Computed values

## Be$_{2}$GeSiN$_{4}$ in Pc
r²SCAN+rVV10 results
cell volume V (16 atoms): 140.0 Å³

## SrRhAl4Si2 in P4/mmm
r2SCAN results
cell volume (Z = 1): 146.8 Å³
volume per atom: 18.36 Å³

## InBNP in P3m1
vdW-DF-cx results
unit cell volume (Z = 1): 55.00 Å³

## platinum (Pt)
PBE results
conventional cell volume (4 atoms): 62.49 Å³

## NbRuRhGa in P4mm
PBEsol results
unit cell volume (Z = 1): 57.74 Å³
volume per atom: 14.44 Å³

## W$_{5}$Mo in C2/m
PET-OMat-S (machine-learned potential) results
cell volume (12 atoms): 193.3 Å³

## Ti$_{3}$NbN$_{2}$ in Imma
PBEsol results
unit cell volume: 296.8 Å³
number of atoms in the cell: 24
volume per atom: 12.37 Å³

## In2MoO6 in P42/mnm
WC results
conventional cell volume: 221.0 Å³
number of formula units Z: 2

## LaScAl$_{2}$O$_{6}$ in R32
MACE-MPA-0+D3(BJ) (machine-learned potential) results
unit cell volume (hexagonal axes): 309.0 Å³
number of atoms in the cell: 30

## La2CuAg in R3m
r2SCAN results
unit cell volume (hexagonal axes): 353.5 Å³
number of formula units Z: 3

## WMo$_{2}$Se$_{2}$Te$_{4}$ in P3m1
r²SCAN+rVV10 results
volume of the unit cell (9 atoms): 221.7 Å³

## titanium nitride (TiN)
BLYP results
volume of the conventional unit cell (8 atoms): 79.39 Å³

## Zr2TiPd2Ni2As4 in Pm
r2SCAN results
unit cell volume: 182.8 Å³
number of formula units Z: 1

## TlPbIBr$_{2}$ in Cmc2$_{1}$
HSE06 results
volume of the unit cell: 767.7 Å³
number of atoms in the cell: 20

## InAl$_{5}$N$_{6}$ in R32
MACE-MPA-0+D3(BJ) (machine-learned potential) results
cell volume V (hexagonal axes): 380.1 Å³
number of formula units Z: 3
volume per atom: 10.56 Å³

## silver (Ag) in Im-3m
PBEsol results
cell volume V: 34.21 Å³
number of atoms in the cell: 2

## AgCoF$_{4}$ in Cmmm
PBEsol results
conventional cell volume (12 atoms): 159.5 Å³

## TaNi6Be in Fm-3m
r2SCAN results
conventional cell volume: 353.3 Å³
number of atoms in the cell: 32

## BaLaZr$_{2}$O$_{5}$ in P4/mmm
PBEsol+U results
volume of the conventional unit cell (Z = 1): 135.3 Å³
volume per atom: 15.03 Å³

## InGa$_{2}$Al$_{3}$P$_{6}$ in R3
r2SCAN results
unit cell volume (hexagonal axes, Z = 3): 762.6 Å³

## In$_{2}$PS in Amm2
r2SCAN results
unit cell volume: 445.4 Å³
number of atoms in the cell: 16

## tantalum dioxychloride (TaO$_{2}$Cl) in P4/mmm
PBE results
volume of the conventional unit cell: 75.53 Å³
number of atoms in the cell: 4
volume per atom: 18.88 Å³

## magnesium germanium nitride (MgGeN$_{2}$) in P3m1
PBEsol results
unit-cell volume: 47.94 Å³
number of formula units Z: 1
volume per atom: 11.99 Å³

## A15 Ta3Au in Pm-3n
WC results
unit cell volume (8 atoms): 139.2 Å³